DFT results

r2SCAN+rVV10 run on Y4Te3S4 (C2/m) finished: elastic constant C11 = 103 GPa, elastic constant C12 = 37.7 GPa, elastic constant C13 = 37.4 GPa, elastic constant C22 = 90.0 GPa, elastic constant C23 = 36.1 GPa, elastic constant C33 = 95.9 GPa
PBEsol run on Sc2Rh2Zn (Immm) finished: lowest zone-center optical phonon frequency (negative if imaginary) = 99.52 1/cm, electron-phonon coupling strength λ = 0.369, electron mean free path at 300 K = 6.340 nm
PET-OMat-S (machine-learned potential) run on B1 GaN, biaxial ε∥ = +1.5%, (110) plane finished: ΔE vs. the undeformed cell = 6.356 meV atom⁻¹, half-trace of the in-plane stress tensor (compression negative) = 6.863 GPa
r2SCAN run on CaZn2O10P2 (C2/c) finished: elastic constant C44 = 26.8 GPa, elastic constant C55 = 20.5 GPa, elastic constant C66 = 9.5 GPa, elastic constant C15 = 5.7 GPa, elastic constant C25 = 0.0 GPa, elastic constant C35 = 11.3 GPa